Computed values

At the HSE06 level, NaHf₂N₃ (P-3m1, no. 164) (+1% (0001) biaxial strain, out-of-plane dimension fixed) (remark: without LO-TO splitting) shows an ω_max(Γ) of 645 cm⁻¹.

According to SevenNet-0 (machine-learned potential), Sc₂Zr₂Ag (I4/mmm, no. 139) has a frequency of the lowest Γ-point optical mode (negative values denote imaginary frequencies) of 61.74 cm⁻¹.

According to r2SCAN, NiRu₂B₂ (P4/mbm, no. 127) has an EFG V_zz (Ni) of -3.83 ×10²¹ V/m², an EFG asymmetry (Ni) of 0.00, an absolute value of eQV_zz/h at the nickel nucleus of 15.0 MHz, a Ni NQR frequency ν_NQR (highest line) of 7.49 MHz, an EFG V_zz (Ru) of 2.49 ×10²¹ V/m² and an EFG asymmetry (Ru) of 1.

At the PET-OMat-S (machine-learned potential) level, CsInW2O8 (P-3m1) shows an average volume per atom of 22.1 Å³ per atom.

At the r²SCAN+rVV10 level, substitutional lead on the tin site (PbSn) (site 2 of 2) in Ba₄Sn₃O₁₀ (I4/mmm, no. 139) (1-in-6 replacement) (remark: doubtful: it includes the strain energy of another functional's geometry) shows a substitutional energy of 2.97 eV.

At the HSE06 level, HfNbFe (Imma, no. 74) (lattice parameters set to TaNbFe values) shows a frequency of the lowest Γ-point optical mode (negative values denote imaginary frequencies) of 67.39 cm⁻¹.

According to r²SCAN+rVV10, CaLuCuTe₃ (P2₁/m, no. 11) has an EFG V_zz (Ca) of -1.28 ×10²¹ V/m², an EFG asymmetry (Ca) of 0.60, an absolute value of eQV_zz/h at the calcium nucleus of 1.27 MHz, a Ca NQR frequency ν_NQR (highest line) of 0.261 MHz, an EFG V_zz (Lu) of -2.27 ×10²¹ V/m² and an EFG asymmetry (Lu) of 0.44.

At the HSE06 level, RbGaHfBr6 (P-31c) shows a calculated electronic band gap of 3.54 eV.

At the r2SCAN level, half-Heusler ZrNiGe (T = 600 K) shows a size of cubic forces relative to harmonic forces in per cent for classical thermal motion of 17, a percentage contribution of four-phonon processes to the scattering of heat-carrying phonons of 12 and a percentage contribution of tunneling to thermal conductivity of 1.

According to r2SCAN, CaRhGa₄ (Cmcm, no. 63) has a g(E_F) of 0.37 per eV per atom.

According to HSE06, InGa₃P₃As (Amm2, no. 38) (-1% uniaxial deformation along [001]) has a distance from As to its farthest first-shell neighbor of 2.482 Å and a mean transverse strain ε_trans of 0.319 %.

According to MACE-MPA-0 (machine-learned potential), ZnHfO₃ (R-3, no. 148) has a VRH shear modulus G of 24.77 GPa, a VRH Young's modulus of 70.52 GPa, a c11 of 268.1 GPa, a c12 of 148.3 GPa, a c13 of 89.87 GPa and a c33 of 212.3 GPa.

At the r2SCAN level, ScPd₂Zn₂ (R-3m, no. 166) shows an E_f of -0.63 eV/atom.

According to r2SCAN, Ba2AgZn4Al3 (P-4m2) (remark: metallic, and in good metals electrons carry most of the heat) has a bulk-to-shear modulus ratio of 2.08, a speed of longitudinal sound waves of 4.00 km/s, a transverse speed of sound of 2.17 km/s, an average sound velocity of 2.42 km/s, a Debye temperature θ_D of 254 K and a minimum lattice thermal conductivity κ_min of 0.58 W/(m·K).

According to r2SCAN, Zr₂IrSi₂ (C2/m, no. 12) has a total DOS at the Fermi energy calculated with SOC of 0.45 per eV per atom and a cohesive energy including spin-orbit coupling of 6.44 eV/atom.

According to LDA, Zn₄SbP₃I₄ (Cm, no. 8) has an E_f of -0.48 eV/atom.